DFT results

Within r2SCAN, rhombohedral W₆Co₆Si in R-3m is found to have a mismatch between the filled Co d states and palladium's of 0.24 eV.